Na3NbO4 [P2/c, #13]; GGA-PBE; volume of the unit cell (Z = 2) 200.5 Å³
Rb2NaVI6 [C2/m, #12]; r2SCAN+rVV10; unit cell volume 787.4 Å³; number of formula units Z 2; volume per atom 39.37 Å³
wurtzite AlN [P63mc]; PET-MAD-S 1.6+D3(BJ) (machine-learned potential); unit cell volume 41.21 Å³; number of formula units Z 2
ordered ZrS0.5Se1.5 [P3m1, #156]; PBE+D3(BJ); conventional cell volume (6 atoms) 142.2 Å³
TlBI4 [I-4, #82]; r²SCAN; unit-cell volume 464.9 Å³; number of formula units Z 2; volume per atom 38.74 Å³
TcSi7O16 [P1]; r2SCAN0; volume of the conventional unit cell (Z = 1) 368.6 Å³
V4MoSi3C8 [P3m1, #156]; r²SCAN; unit cell volume (16 atoms) 179.3 Å³
Ag2Au9Sb [P4/mmm, #123]; r²SCAN; cell volume (Z = 1) 217.4 Å³; volume per atom 18.12 Å³
LiNpMo2O8 [C2]; r²SCAN; volume of the conventional unit cell (Z = 2) 312.5 Å³; volume per atom 13.02 Å³
Nb2Se3S [P3m1, #156]; optB86b-vdW; conventional cell volume 128.9 Å³; number of formula units Z 1
SrCd2O3 [P-3m1, #164]; WC; unit cell volume 84.19 Å³; number of formula units Z 1; volume per atom 14.03 Å³
AlBN2 [P3m1]; GGA-PBEsol; cell volume V (8 atoms) 65.42 Å³
ordered Ti0.5Zr0.5S1.5Se0.5 [P3m1, #156]; PBE+D3(BJ); unit cell volume (6 atoms) 126.1 Å³
Na2ZnGe [Cmcm, #63]; r²SCAN; unit cell volume 365.1 Å³; number of atoms in the cell 16
Na4Au2PBi [Amm2, #38]; PET-OMat-S (machine-learned potential); cell volume (Z = 2) 399.0 Å³; volume per atom 24.94 Å³
double perovskite Cs2AgSbCl6 [Fm-3m]; PBE+D3; unit cell volume 1254 Å³; number of formula units Z 4; volume per atom 31.34 Å³